crystal; space group; method; remark; result
SnO2-Ga2O3-Al2O3 glass (molar ratio 71:18.7:10.3); -; r2SCAN+rVV10; a learned potential made the glass; density 5.81 g/cm³
PtTe5; P-3m1; DFT-r2SCAN; -; "density 7.37 g/cm³; energy above competing phases 64 meV/atom; cohesive energy 2.99 eV/atom; states at Fermi level 0.03 per eV per atom"
Mg2Au4GaSn; R-3m; DFT-r2SCAN; elastically unstable; density 11.6 g/cm³
rubidium tetratitanate; C2/m; r2SCAN+U; -; "density 4.00 g/cm³; energy above competing phases -7 meV/atom"
Bi2TaO5; P2/c; r2SCAN+rVV10; -; "density 9.32 g/cm³; energy above competing phases 40 meV/atom; cohesive energy 5.56 eV/atom; states at Fermi level 0.03 per eV per atom"
RaIn2H6; R3m; DFT-r2SCAN; -; "density 4.096 g/cm³; mean distance to the nearest neighbour 1.944 Å; lattice constant a 5.676 Å; lattice constant c 20.13 Å; mean distance from the In site to its 3 nearest neighbours 1.758 Å"
La5P3Te; Cm; DFT-HSE06; -; "density 5.36 g/cm³; energy above competing phases 52 meV/atom"
Gd2ScGe2; P4/mbm; DFT-r2SCAN; -; "density 7.16 g/cm³; energy above competing phases 30 meV/atom; cohesive energy 4.85 eV/atom; states at Fermi level 0.35 per eV per atom"